DFT results

1. CsVCl₆ (R3̄, No. 148): PBEsol (remark: doubtful) average ε∞ 5.476, zero-frequency electronic refractive index (directional average) 2.340
2. BeLiVO₄ (I4̄, No. 82), biaxial ε∥ = +1.5%, (100) plane: r2SCAN+D3(BJ)-ATM average ε∞ 3.320, zero-frequency electronic refractive index (directional average) 1.822
3. Sr₂Y₂AgAuSe₂Te₄ (Amm2, No. 38): r²SCAN average ε∞ 8.104, zero-frequency electronic refractive index (directional average) 2.847
4. Mg₃Zn₃S₂Se₄ (Cm, No. 8): r²SCAN average ε∞ 4.988, zero-frequency electronic refractive index (directional average) 2.233
5. SrPdO₃ (C2/m, No. 12): SOGGA11 average ε∞ 5.301, zero-frequency electronic refractive index (directional average) 2.302
6. BaPbF₆ (R3̄m, No. 166), lattice fixed to that of BaSnF₆: HLE16 average ε∞ 2.299, zero-frequency electronic refractive index (directional average) 1.516, ne − no 0.060
7. LaGaOSe₂ (Pbcm, No. 57): r2SCAN+D3(BJ)-ATM average ε∞ 7.337, zero-frequency electronic refractive index (directional average) 2.709
8. Ca₄PAsBr₂ (P2/m, No. 10): LDA average ε∞ 6.080, zero-frequency electronic refractive index (directional average) 2.466
9. Rb2InBiIBr5 (P1), on the lattice of K2InBiIBr5: PBEsol (remark: doubtful) average ε∞ 6.159, zero-frequency electronic refractive index (directional average) 2.482
10. ordered In₀.₅Al₀.₅Se (Cc, No. 9): r²SCAN average ε∞ 7.880, zero-frequency electronic refractive index (directional average) 2.807
11. rock-salt CaO (Fm-3m), at 8 GPa: LDA average ε∞ 3.924, zero-frequency electronic refractive index (directional average) 1.981, ne − no 0.000; vs experiment: CaO (Fm-3m) at ambient pressure: electronic permittivity 3.28 (square of refractive index, labelled sodium D line); CaO (lime, Fm-3m) at ambient pressure: refractive index 1.838 (at 589 nm)
12. Cs₂InBiI₆ (R3, No. 146): r²SCAN (remark: doubtful) average ε∞ 6.764, zero-frequency electronic refractive index (directional average) 2.601